r2SCAN+U predicts that a (010)-oriented surface of TaWO4 (Cmmm, #65) (terminated by O over TaWO2) has a magnetization integrated within the sphere around each topmost W atom of 1.36 μ_B.